Compound & Space group & System & Method & DOS near EF (about ±0.4 eV) [states/eV per atom] & DOS spin polarization near EF [%] & Total spin moment per cell [μB] & Largest on-site spin moment [μB] \\
\hline
tetragonal Mn₂PtGe & P4/mmm & In atom occupying a Ge lattice site (In_Ge), 1 in 8 & r2SCAN+rVV10 & 0.520 & -2.52 & 63.29 & 3.993 \\